{"compound": "ordered Mg0.5Cd0.5Te", "space_group": "R3m, No. 160", "system": "Te_Cd center", "method": "r2SCAN+rVV10 with HSE06 band edges", "remark": "further charges may be stable", "ZPL (h⁺ capture at q = -2) [eV]": 1.49, "E_rel (h⁺ capture at q = -2) [eV]": 0.34, "average phonon energy for hole capture in charge state -2 [meV]": 20, "Huang–Rhys factor (lower bound) for hole capture in the -2 charge state": 16.6, "classical activation barrier to radiationless hole capture at a centre of charge -2 [eV]": 0.99, "PL band maximum ħω_max for radiative capture of a VBM hole in charge state -2 [eV]": 1.16}
{"compound": "rhombohedral BTO", "system": "La_Ba center", "method": "HSE06", "remark": "further charges may be stable", "ZPL (h⁺ capture at q = 0) [eV]": 3.60, "E_rel (h⁺ capture at q = 0) [eV]": 0.98, "average phonon energy for hole capture in charge state 0 [meV]": 74, "Huang–Rhys factor (lower bound) for hole capture in the 0 charge state": 13.3, "classical activation barrier to radiationless hole capture at a centre of charge 0 [eV]": 1.75, "PL band maximum ħω_max for radiative capture of a VBM hole in charge state 0 [eV]": 2.62}
{"compound": "Y3GaS6", "space_group": "Cmc21", "system": "S vacancy, site 8b at 0.16 0.03 0.29", "method": "r2SCAN with HSE06 band edges", "remark": "further charges may be stable", "ZPL (h⁺ capture at q = +1) [eV]": 2.45, "E_rel (h⁺ capture at q = +1) [eV]": 0.66, "average phonon energy for hole capture in charge state +1 [meV]": 23, "Huang–Rhys factor (lower bound) for hole capture in the +1 charge state": 28.8, "classical activation barrier to radiationless hole capture at a centre of charge +1 [eV]": 1.19, "PL band maximum ħω_max for radiative capture of a VBM hole in charge state +1 [eV]": 1.78}
{"compound": "BaPt2S3", "space_group": "P41212, No. 92", "system": "H_i center", "method": "r2SCAN with HSE06 band edges", "ZPL (h⁺ capture at q = 0) [eV]": 1.25, "E_rel (h⁺ capture at q = 0) [eV]": 0.81}
{"compound": "zircon-type holmium arsenate", "system": "Ho_i center", "method": "r2SCAN with HSE06 band edges", "ZPL (h⁺ capture at q = -1) [eV]": 4.26, "E_rel (h⁺ capture at q = -1) [eV]": 1.75, "average phonon energy for hole capture in charge state -1 [meV]": 31, "classical activation barrier to radiationless hole capture at a centre of charge -1 [eV]": 0.90, "PL band maximum ħω_max for radiative capture of a VBM hole in charge state -1 [eV]": 2.51, "300 K emission peak width (FWHM) for capture of a VBM hole by the -1 charge state [eV]": 0.75}
{"compound": "CuAl3As2Se2", "space_group": "P-4m2, No. 115", "system": "V_As center", "method": "r2SCAN with HSE06 band edges", "remark": "further charges may be stable", "ZPL (h⁺ capture at q = 0) [eV]": 1.31, "E_rel (h⁺ capture at q = 0) [eV]": 0.38, "average phonon energy for hole capture in charge state 0 [meV]": 25, "Huang–Rhys factor (lower bound) for hole capture in the 0 charge state": 15.1, "classical activation barrier to radiationless hole capture at a centre of charge 0 [eV]": 0.56, "PL band maximum ħω_max for radiative capture of a VBM hole in charge state 0 [eV]": 0.92}
{"compound": "hafnium disulfide", "space_group": "R-3m, No. 166", "system": "Nb_Hf center", "method": "r2SCAN+rVV10 with HSE06 band edges", "ZPL (h⁺ capture at q = 0) [eV]": 0.95, "E_rel (h⁺ capture at q = 0) [eV]": 0.31, "average phonon energy for hole capture in charge state 0 [meV]": 31, "Huang–Rhys factor (lower bound) for hole capture in the 0 charge state": 9.9, "classical activation barrier to radiationless hole capture at a centre of charge 0 [eV]": 0.34, "PL band maximum ħω_max for radiative capture of a VBM hole in charge state 0 [eV]": 0.64}
{"compound": "CdI2-type nickel dioxide", "system": "V_O center", "method": "r2SCAN+rVV10 with HSE06 band edges", "ZPL (h⁺ capture at q = -1) [eV]": 1.78, "E_rel (h⁺ capture at q = -1) [eV]": 0.20, "average phonon energy for hole capture in charge state -1 [meV]": 52, "Huang–Rhys factor (lower bound) for hole capture in the -1 charge state": 3.7, "classical activation barrier to radiationless hole capture at a centre of charge -1 [eV]": 3.18, "PL band maximum ħω_max for radiative capture of a VBM hole in charge state -1 [eV]": 1.58}
{"compound": "Ca8AsP3I4", "space_group": "R-3m, No. 166", "system": "V_As center", "method": "r2SCAN+rVV10 with HSE06 band edges", "remark": "further charges may be stable", "0–0 transition energy for electron capture starting from charge state +2 [eV]": 1.34, "reorganisation energy λ for electron capture by a centre of charge +2 [eV]": 0.42, "average vibrational quantum for electron capture by a centre of charge +2 [meV]": 24, "lower-bound estimate of the Huang–Rhys parameter S for electron trapping in charge state +2": 17.2, "classical ΔEb for nonradiative electron capture at charge +2 [eV]": 0.51, "peak emission energy Eem for electron capture at charge +2 (if radiative) [eV]": 0.92}
{"compound": "2H-molybdenum disulphide", "space_group": "P63/mmc, No. 194", "system": "Rh_Mo center", "method": "HSE06", "0–0 transition energy for electron capture starting from charge state 0 [eV]": 0.74, "reorganisation energy λ for electron capture by a centre of charge 0 [eV]": 0.13, "average vibrational quantum for electron capture by a centre of charge 0 [meV]": 23, "lower-bound estimate of the Huang–Rhys parameter S for electron trapping in charge state 0": 5.6, "classical ΔEb for nonradiative electron capture at charge 0 [eV]": 0.70, "peak emission energy Eem for electron capture at charge 0 (if radiative) [eV]": 0.61}
{"compound": "InAlP2", "space_group": "P-4m2", "system": "P on Al's site", "method": "HSE06", "0–0 transition energy for electron capture starting from charge state +2 [eV]": 1.17, "reorganisation energy λ for electron capture by a centre of charge +2 [eV]": 0.33, "average vibrational quantum for electron capture by a centre of charge +2 [meV]": 34, "lower-bound estimate of the Huang–Rhys parameter S for electron trapping in charge state +2": 9.6, "classical ΔEb for nonradiative electron capture at charge +2 [eV]": 0.55, "peak emission energy Eem for electron capture at charge +2 (if radiative) [eV]": 0.85}
{"compound": "Ca5ZnO6", "space_group": "C2/m, No. 12", "system": "V_O center, Wyckoff position 8j (0.24, 0.34, 0.75)", "method": "r2SCAN with HSE06 band edges", "remark": "further charges may be stable", "ZPL (h⁺ capture at q = +1) [eV]": 2.84, "average phonon energy for hole capture in charge state +1 [meV]": 48, "PL band maximum ħω_max for radiative capture of a VBM hole in charge state +1 [eV]": 1.81}
{"compound": "Bi25GaO39", "space_group": "P1", "system": "Cl on O's site, site 1a at 0.16 1.0 0.71", "method": "r2SCAN with HSE06 band edges", "ZPL (h⁺ capture at q = -1) [eV]": 2.60, "E_rel (h⁺ capture at q = -1) [eV]": 0.68, "average phonon energy for hole capture in charge state -1 [meV]": 41, "Huang–Rhys factor (lower bound) for hole capture in the -1 charge state": 16.6, "classical activation barrier to radiationless hole capture at a centre of charge -1 [eV]": 1.35, "PL band maximum ħω_max for radiative capture of a VBM hole in charge state -1 [eV]": 1.92}
{"compound": "Cd2ZnSe3", "space_group": "Imm2, No. 44", "system": "V_Zn center", "method": "r2SCAN+rVV10 with HSE06 band edges", "0–0 transition energy for electron capture starting from charge state -1 [eV]": 0.84, "reorganisation energy λ for electron capture by a centre of charge -1 [eV]": 0.46, "average vibrational quantum for electron capture by a centre of charge -1 [meV]": 14, "lower-bound estimate of the Huang–Rhys parameter S for electron trapping in charge state -1": 33.3, "classical ΔEb for nonradiative electron capture at charge -1 [eV]": 0.08, "peak emission energy Eem for electron capture at charge -1 (if radiative) [eV]": 0.37}
{"compound": "Ba2TeSe2", "space_group": "I4/mmm, No. 139", "system": "As_Se center", "method": "r2SCAN+rVV10 with HSE06 band edges", "0–0 transition energy for electron capture starting from charge state 0 [eV]": 1.13, "reorganisation energy λ for electron capture by a centre of charge 0 [eV]": 0.40, "average vibrational quantum for electron capture by a centre of charge 0 [meV]": 14, "lower-bound estimate of the Huang–Rhys parameter S for electron trapping in charge state 0": 27.9, "classical ΔEb for nonradiative electron capture at charge 0 [eV]": 0.34, "peak emission energy Eem for electron capture at charge 0 (if radiative) [eV]": 0.74}
{"compound": "tungsten(VI) oxide", "space_group": "P21/c, No. 14", "system": "Sn_W center", "method": "r2SCAN with HSE06 band edges", "0–0 transition energy for electron capture starting from charge state -1 [eV]": 1.94}
{"compound": "Cu6NbVTe8", "space_group": "P-42m, No. 111", "system": "v_Nb center", "method": "r2SCAN+rVV10 with HSE06 band edges", "remark": "further charges may be stable", "0–0 transition energy for electron capture starting from charge state 0 [eV]": 0.72, "reorganisation energy λ for electron capture by a centre of charge 0 [eV]": 0.04, "peak emission energy Eem for electron capture at charge 0 (if radiative) [eV]": 0.68, "PL FWHM (300 K, electron capture, initial charge 0) [eV]": 0.11}
{"compound": "Ba2MgGe2O7", "space_group": "P-421m, No. 113", "system": "Al_Ge center", "method": "r2SCAN with HSE06 band edges", "0–0 transition energy for electron capture starting from charge state 0 [eV]": 3.98, "reorganisation energy λ for electron capture by a centre of charge 0 [eV]": 1.00, "average vibrational quantum for electron capture by a centre of charge 0 [meV]": 50, "lower-bound estimate of the Huang–Rhys parameter S for electron trapping in charge state 0": 19.9, "peak emission energy Eem for electron capture at charge 0 (if radiative) [eV]": 2.98}
{"compound": "cubic double perovskite strontium aluminum niobate", "system": "V_O center", "method": "r2SCAN with HSE06 band edges", "ZPL (h⁺ capture at q = +1) [eV]": 3.22, "E_rel (h⁺ capture at q = +1) [eV]": 1.07, "average phonon energy for hole capture in charge state +1 [meV]": 63, "Huang–Rhys factor (lower bound) for hole capture in the +1 charge state": 16.9, "classical activation barrier to radiationless hole capture at a centre of charge +1 [eV]": 1.08, "PL band maximum ħω_max for radiative capture of a VBM hole in charge state +1 [eV]": 2.15}
{"compound": "defect chalcopyrite ZnGa2S4", "space_group": "I-4", "system": "Zn on Ga's site, site 2b at 0 0 0.5", "method": "r2SCAN with HSE06 band edges", "remark": "further charges may be stable", "0–0 transition energy for electron capture starting from charge state 0 [eV]": 2.80, "reorganisation energy λ for electron capture by a centre of charge 0 [eV]": 0.51, "average vibrational quantum for electron capture by a centre of charge 0 [meV]": 24, "lower-bound estimate of the Huang–Rhys parameter S for electron trapping in charge state 0": 21.0, "classical ΔEb for nonradiative electron capture at charge 0 [eV]": 2.55, "peak emission energy Eem for electron capture at charge 0 (if radiative) [eV]": 2.29}
{"compound": "Ba4B2ON4", "space_group": "Cmce, No. 64", "system": "V_B center", "method": "r2SCAN with HSE06 band edges", "0–0 transition energy for electron capture starting from charge state +2 [eV]": 2.57, "reorganisation energy λ for electron capture by a centre of charge +2 [eV]": 0.92, "average vibrational quantum for electron capture by a centre of charge +2 [meV]": 128, "classical ΔEb for nonradiative electron capture at charge +2 [eV]": 0.74, "peak emission energy Eem for electron capture at charge +2 (if radiative) [eV]": 1.65}
{"compound": "SrSi7N10", "space_group": "Pc", "system": "Al on Si's site, site 2a at 0.1 0.38 0.36", "method": "r2SCAN with HSE06 band edges", "remark": "further charges may be stable", "0–0 transition energy for electron capture starting from charge state 0 [eV]": 4.03, "reorganisation energy λ for electron capture by a centre of charge 0 [eV]": 1.02, "average vibrational quantum for electron capture by a centre of charge 0 [meV]": 72, "classical ΔEb for nonradiative electron capture at charge 0 [eV]": 2.21, "peak emission energy Eem for electron capture at charge 0 (if radiative) [eV]": 3.01, "PL FWHM (300 K, electron capture, initial charge 0) [eV]": 0.68}
{"compound": "Mg2In2Se5", "space_group": "P-3m1", "system": "interstitial Se", "method": "r2SCAN+rVV10 with HSE06 band edges", "0–0 transition energy for electron capture starting from charge state +1 [eV]": 0.94, "reorganisation energy λ for electron capture by a centre of charge +1 [eV]": 0.74}
{"compound": "calcium metavanadate", "space_group": "C2/m, No. 12", "system": "Li_Ca center", "method": "r2SCAN with HSE06 band edges", "remark": "further charges may be stable", "0–0 transition energy for electron capture starting from charge state 0 [eV]": 3.45, "reorganisation energy λ for electron capture by a centre of charge 0 [eV]": 0.92, "average vibrational quantum for electron capture by a centre of charge 0 [meV]": 71, "lower-bound estimate of the Huang–Rhys parameter S for electron trapping in charge state 0": 12.9, "classical ΔEb for nonradiative electron capture at charge 0 [eV]": 1.72, "peak emission energy Eem for electron capture at charge 0 (if radiative) [eV]": 2.52}